Computed values

r2SCAN shifted to the HSE06 gap predicts that La2AgCuO2Te2 (No. 115) has a calculated onset above band gap of 0.26 eV, an onset of direct absorption at 10 per μm of 3.15 eV, a direct absorption at 589 nm of 0.00 per μm and an efficiency of an ideal solar cell 0.5 μm thick by direct absorption of 8.1 %.
r2SCAN+rVV10 shifted to the HSE06 gap gives Fr2Cd2Te2S (No. 12) a calculated onset above band gap of 0.12 eV, an onset of direct absorption at 10 per μm of 2.96 eV, a direct absorption at 589 nm of 0.00 per μm and an efficiency of an ideal solar cell 0.5 μm thick by direct absorption of 13.8 %.
r2SCAN+U+rVV10 shifted to the HSE06 gap gives K2MnBr4Cl2 (No. 139) a calculated onset above band gap of 0.32 eV, an onset of direct absorption at 10 per μm of 1.91 eV, a direct absorption at 589 nm of 23 per μm and an efficiency of an ideal solar cell 0.5 μm thick by direct absorption of 23.6 %.
r2SCAN+rVV10 shifted to the HSE06 gap predicts that Tl2NdTbSe4 (No. 10) (remark: 4f levels left out) has a calculated onset above band gap of 1.10 eV, an onset of direct absorption at 10 per μm of 3.46 eV, a direct absorption at 589 nm of 0.027 per μm and an efficiency of an ideal solar cell 0.5 μm thick by direct absorption of 5.6 %.
r2SCAN+rVV10 shifted to the HSE06 gap predicts that NaPuCl6 (No. 162) has a calculated onset above band gap of 0.16 eV, an onset of direct absorption at 10 per μm of 2.41 eV, a direct absorption at 589 nm of 0.00 per μm and an efficiency of an ideal solar cell 0.5 μm thick by direct absorption of 15.4 %.
r2SCAN+rVV10 shifted to the HSE06 gap gives K3CeBi3S8 (R-3m) a calculated onset above band gap of 0.28 eV, an onset of direct absorption at 10 per μm of 3.22 eV, a direct absorption at 589 nm of 0.00 per μm and an efficiency of an ideal solar cell 0.5 μm thick by direct absorption of 11.5 %.
r2SCAN shifted to the HSE06 gap gives BaPrSn2S6 (No. 26) (remark: 4f levels left out) a calculated onset above band gap of 0.73 eV, an onset of direct absorption at 10 per μm of 2.96 eV, a direct absorption at 589 nm of 3.2 per μm and an efficiency of an ideal solar cell 0.5 μm thick by direct absorption of 17.1 %.
r2SCAN shifted to the HSE06 gap predicts that Y3Ag3TeS8 (No. 166) has a calculated onset above band gap of 0.07 eV, an onset of direct absorption at 10 per μm of 2.74 eV, a direct absorption at 589 nm of 0.00 per μm and an efficiency of an ideal solar cell 0.5 μm thick by direct absorption of 15.8 %.
r2SCAN+rVV10 shifted to the HSE06 gap predicts that RbNaAg2Se2 (P-3m1) has a calculated onset above band gap of 0.01 eV, an onset of direct absorption at 10 per μm of 2.31 eV, a direct absorption at 589 nm of 8.1 per μm and an efficiency of an ideal solar cell 0.5 μm thick by direct absorption of 30.9 %.
r2SCAN+rVV10 shifted to the HSE06 gap gives PtTeICl (No. 11) a calculated onset above band gap of 0.54 eV, an onset of direct absorption at 10 per μm of 1.41 eV, a direct absorption at 589 nm of 40 per μm and an efficiency of an ideal solar cell 0.5 μm thick by direct absorption of 13.2 %.
r2SCAN+rVV10 shifted to the HSE06 gap gives CsZn2TlSb2 (No. 164) a calculated onset above band gap of 0.50 eV, an onset of direct absorption at 10 per μm of 1.70 eV, a direct absorption at 589 nm of 31 per μm and an efficiency of an ideal solar cell 0.5 μm thick by direct absorption of 15.4 %.
r2SCAN+rVV10 shifted to the HSE06 gap gives GeAsTe (Pnna) a calculated onset above band gap of 0.18 eV, an onset of direct absorption at 10 per μm of 2.33 eV, a direct absorption at 589 nm of 7.7 per μm and an efficiency of an ideal solar cell 0.5 μm thick by direct absorption of 25.1 %.
r2SCAN+rVV10 shifted to the HSE06 gap predicts that NaSbTeSe (No. 160) has a calculated onset above band gap of 0.39 eV, an onset of direct absorption at 10 per μm of 1.81 eV, a direct absorption at 589 nm of 20 per μm and an efficiency of an ideal solar cell 0.5 μm thick by direct absorption of 21.3 %.
r2SCAN+U shifted to the HSE06 gap gives CoPuF6 (R-3) a calculated onset above band gap of 0.00 eV, an onset of direct absorption at 10 per μm of 3.08 eV, a direct absorption at 589 nm of 0.00 per μm and an efficiency of an ideal solar cell 0.5 μm thick by direct absorption of 8.5 %.
r2SCAN+rVV10 shifted to the HSE06 gap gives CsNaIn2I4 (No. 10) a calculated onset above band gap of 0.38 eV, an onset of direct absorption at 10 per μm of 3.94 eV, a direct absorption at 589 nm of 0.00 per μm and an efficiency of an ideal solar cell 0.5 μm thick by direct absorption of 5.9 %.
r2SCAN shifted to the HSE06 gap predicts that Tl2Ag2US4 (No. 12) has a calculated onset above band gap of 0.31 eV, an onset of direct absorption at 10 per μm of 2.94 eV, a direct absorption at 589 nm of 0.58 per μm and an efficiency of an ideal solar cell 0.5 μm thick by direct absorption of 15.4 %.
r2SCAN+rVV10 shifted to the HSE06 gap gives Bi4(P2Se6)3 (No. 2) a calculated onset above band gap of 0.19 eV, an onset of direct absorption at 10 per μm of 2.55 eV, a direct absorption at 589 nm of 0.00 per μm and an efficiency of an ideal solar cell 0.5 μm thick by direct absorption of 16.5 %.
r2SCAN shifted to the HSE06 gap gives K2LiGaAs2 (No. 64) a calculated onset above band gap of 0.15 eV, an onset of direct absorption at 10 per μm of 2.40 eV, a direct absorption at 589 nm of 3.9 per μm and an efficiency of an ideal solar cell 0.5 μm thick by direct absorption of 26.3 %.
r2SCAN+rVV10 shifted to the HSE06 gap gives Ba2Sb2Se5 (No. 4) a calculated onset above band gap of 0.15 eV, an onset of direct absorption at 10 per μm of 1.82 eV, a direct absorption at 589 nm of 18 per μm and an efficiency of an ideal solar cell 0.5 μm thick by direct absorption of 25.9 %.
r2SCAN shifted to the HSE06 gap gives Na2Cr2USe6 (C2/m) a calculated onset above band gap of 0.24 eV, an onset of direct absorption at 10 per μm of 2.69 eV, a direct absorption at 589 nm of 2.8 per μm and an efficiency of an ideal solar cell 0.5 μm thick by direct absorption of 22.4 %.
r2SCAN shifted to the HSE06 gap predicts that Y6CrGe2S14 (No. 1) has a calculated onset above band gap of 0.07 eV, an onset of direct absorption at 10 per μm of 4.27 eV, a direct absorption at 589 nm of 1.0 per μm and an efficiency of an ideal solar cell 0.5 μm thick by direct absorption of 21.7 %.
r2SCAN shifted to the HSE06 gap predicts that Mg4P2O (I4/mmm) has a calculated onset above band gap of 0.91 eV, an onset of direct absorption at 10 per μm of 3.49 eV, a direct absorption at 589 nm of 0.00 per μm and an efficiency of an ideal solar cell 0.5 μm thick by direct absorption of 3.5 %.
r2SCAN shifted to the HSE06 gap predicts that Sm2UN4 (No. 55) (remark: 4f levels left out) has a calculated onset above band gap of 0.46 eV, an onset of direct absorption at 10 per μm of 3.12 eV, a direct absorption at 589 nm of 0.00 per μm and an efficiency of an ideal solar cell 0.5 μm thick by direct absorption of 5.5 %.
r2SCAN+rVV10 shifted to the HSE06 gap predicts that BiSeAt (No. 156) has a calculated onset above band gap of 0.15 eV, an onset of direct absorption at 10 per μm of 2.02 eV, a direct absorption at 589 nm of 13 per μm and an efficiency of an ideal solar cell 0.5 μm thick by direct absorption of 22.1 %.